{"compound": "Ni₂Te", "space_group": "Cmcm, #63", "system": "(010)-plane biaxial strain: +0.5%", "method": "r²SCAN+rVV10", "distance from Te to its farthest first-shell neighbor [Å]": 2.480, "strain along the (010) plane normal [%]": -0.572}